Calculated properties

LiRhO2(0001) covered by calcium(111) by r2SCAN+rVV10 -> shortest interatomic distance across the interface 2.18 angstrom, potential step due to the interface dipole 1.67 eV